DFT results

compound & symmetry & system & theory & remark & maximum power factor divided by relaxation time at room temperature [×10¹⁰ W/(m K² s)] & maximum power factor divided by relaxation time at 600 K [×10¹⁰ W/(m K² s)] & maximum power factor divided by relaxation time at 900 K [×10¹⁰ W/(m K² s)] \\
\hline
sodium octafluorotantalate (Na$_{3}$TaF$_{8}$) & C2/c, #15 & n-type conduction & r²SCAN with spin–orbit coupling & The electrons are so heavy that they may hop rather than move in bands, which the calculation assumes & 4.0 & 3.0 & 2.2 \\